Simulation summary

With PBE, we obtain for HfTi2BaO6 (P4/mmm, no. 123) a unit-cell volume of 121.2 Å³ and a number of formula units Z of 1. Calculations on CdGeTeO6 (P312, no. 149) with MACE-MPA-0 (machine-learned potential) yield a unit-cell volume (9 atoms) of 112.6 Å³. Calculations on AuBaSF (P4_2/ncm, no. 138) with r²SCAN+rVV10 yield a unit-cell volume of 348.8 Å³ and a number of formula units Z of 4. With GFN1-xTB (tight binding), we obtain for ordered Al0.5Ga0.5As (P4/mmm, no. 123) a unit-cell volume (4 atoms) of 71.77 Å³. With PET-OMAD-S (machine-learned potential), we obtain for ordered Si0.5Sn0.5 (P-6m2, no. 187) a unit-cell volume (4 atoms) of 107.4 Å³ and a volume per atom of 26.84 Å³. Calculations on Ga2ZnSiP4 (I-42m, no. 121) with LDA yield a unit-cell volume (16 atoms) of 306.6 Å³. Calculations on ZrSeS (P3m1, no. 156) with HSEsol yield a unit-cell volume (Z = 1) of 72.60 Å³. Calculations on In4NPAs2 (P-4m2, no. 115) with PBEsol yield a unit-cell volume (8 atoms) of 190.3 Å³ and a volume per atom of 23.79 Å³. With HSE06, we obtain for Cu2Nb (I4/mmm, no. 139) a unit-cell volume (Z = 2) of 83.59 Å³. With B1WC, we obtain for CuK2As (Cmcm, no. 63) a unit-cell volume (Z = 4) of 436.0 Å³. Calculations on Zn2ScLa (Fm-3m, no. 225) with PBEsol yield a unit-cell volume of 349.5 Å³ and a number of formula units Z of 4. Calculations on NaLiO (P4/nmm, no. 129) with LDA yield a unit-cell volume of 69.20 Å³ and a number of atoms in the cell of 6. With PET-MAD-S 1.6 (machine-learned potential), we obtain for AuNaSe (P6_3/mmc, no. 194) a unit-cell volume (6 atoms) of 138.1 Å³. With HSE06, we obtain for GaMg6LiO8 (Fm-3m, no. 225) a unit-cell volume of 586.2 Å³ and a number of formula units Z of 4. With MACE-MPA-0 (machine-learned potential), we obtain for Ca6Te2Se3 (C2/m, no. 12) a unit-cell volume of 673.6 Å³ and a number of atoms in the cell of 22. With r2SCAN, we obtain for WTi (R-3m, no. 166) a unit-cell volume (hexagonal axes, Z = 3) of 98.98 Å³ and a volume per atom of 16.50 Å³. With r2SCAN, we obtain for Fe5Ti4Sb4 (P-43m, no. 215) a unit-cell volume (13 atoms) of 215.7 Å³. Calculations on HgCo2Ti (Fm-3m, no. 225) with PET-OMat-S (machine-learned potential) yield a unit-cell volume (Z = 4) of 224.0 Å³. Calculations on ZrPtGe2 (P4/nmm) with LDA yield a unit-cell volume of 132.5 Å³ and a number of atoms in the cell of 8. Calculations on Ag2Ti (P4/nmm, no. 129) with r2SCAN yield a unit-cell volume (6 atoms) of 103.3 Å³ and a volume per atom of 17.22 Å³. Calculations on SrMg3Ag2 (P6/mmm) with PET-OMat-S (machine-learned potential) yield a unit-cell volume (Z = 1) of 148.0 Å³. Calculations on Mo2AlN5 (P-1, no. 2) with r2SCAN yield a unit-cell volume (Z = 10) of 1110 Å³ and a volume per atom of 13.88 Å³. Calculations on HfAcLuBaO6 (R3, no. 146) with r2SCAN yield a unit-cell volume (hexagonal axes, 30 atoms) of 449.7 Å³. Calculations on cubic perovskite TlMnCl3 (Pm-3m) with PBE yield a unit-cell volume of 127.8 Å³ and a number of atoms in the cell of 5.